Task: estimate the DFT (r2SCAN) result for Bi3O4I (P4/mmm).
Answer: unit cell volume 154.7 Å³ and number of formula units Z 1

Task: estimate the DFT-PBEsol result for TaTcIrGa (P42/mmc).
Answer: unit cell volume 118.0 Å³ and number of formula units Z 2

Task: estimate the PBE+D3(BJ) result for P5Br2 (R-3m).
Answer: unit cell volume (hexagonal axes, Z = 3) 399.2 Å³

Q: What does r²SCAN+U give for BiMnO3 (C2/c)?
A: The unit cell volume is 492.8 Å³, the number of atoms in the cell is 40 and the volume per atom is 12.32 Å³.

Task: estimate the DFT (r2SCAN) result for Ni4YSi (Cmmm).
Answer: unit cell volume (12 atoms) 159.6 Å³

Q: What does r²SCAN+rVV10 give for SnAgPd2 (P4/mmm)?
A: The unit cell volume (4 atoms) is 67.06 Å³ and the volume per atom is 16.76 Å³.

Q: What does BEEF-vdW give for CrV2Si6 (C222)?
A: The unit cell volume is 223.0 Å³ and the number of formula units Z is 2.

Task: estimate the r²SCAN+rVV10 result for WNiRb2S4 (Fddd).
Answer: unit cell volume (Z = 8) 1658 Å³

Q: What does WC give for rock salt scandium mononitride?
A: The unit cell volume is 89.43 Å³ and the number of formula units Z is 4.

Task: estimate the rSCAN result for PtK2C2 (P-3m1).
Answer: unit cell volume (Z = 1) 118.1 Å³

Task: estimate the HSE06+D3 result for N16S15F48Te (Cm).
Answer: unit cell volume (160 atoms) 2542 Å³ and volume per atom 15.89 Å³

Q: What does DFT-PBEsol give for MoAl (P3m1)?
A: The unit cell volume is 92.64 Å³ and the number of formula units Z is 3.

Task: estimate the LDA+U result for Co4MnSc (F-43m).
Answer: unit cell volume (Z = 4) 281.2 Å³ and volume per atom 11.72 Å³

Task: estimate the EAM (force field) result for CoPd3 (I4/mmm).
Answer: unit cell volume 111.6 Å³ and number of atoms in the cell 8

Q: What does HSEsol give for CdAg2GeSe3Te (Cm)?
A: The unit cell volume (Z = 2) is 429.7 Å³.

Task: estimate the PET-OMAD-S (machine-learned potential) result for ordered Ga0.5Al0.5P (P-4m2).
Answer: unit cell volume 81.17 Å³ and number of atoms in the cell 4

Task: estimate the SevenNet-0 (machine-learned potential) result for V7Ta3Ge6 (P-62m).
Answer: unit cell volume (16 atoms) 237.4 Å³ and volume per atom 14.84 Å³

Task: estimate the r²SCAN+D3(BJ) result for Al3AsSb2 (I-4m2).
Answer: unit cell volume 321.9 Å³, number of atoms in the cell 12 and volume per atom 26.83 Å³

Task: estimate the DFT-PBEsol result for Fe2AsBr (P-6m2).
Answer: unit cell volume (4 atoms) 66.31 Å³

Q: What does DFT (r2SCAN) give for ZnTaMg (P4/nmm)?
A: The unit cell volume is 104.4 Å³ and the number of formula units Z is 2.

Q: What does DFT (r2SCAN) give for In2NiTb (Cmcm)?
A: The unit cell volume (16 atoms) is 329.8 Å³.

Q: What does revTPSS give for tausonite (STO)?
A: The unit cell volume (5 atoms) is 60.68 Å³ and the volume per atom is 12.14 Å³.

Q: What does DFT-PBEsol give for Li2MoO6Te (P2_1/c)?
A: The unit cell volume is 480.8 Å³, the number of atoms in the cell is 40 and the volume per atom is 12.02 Å³.

Q: What does DFT (r2SCAN) give for lithium orthoborate (Li3BO3) (P2_1/c)?
A: The unit cell volume (28 atoms) is 240.5 Å³ and the volume per atom is 8.590 Å³.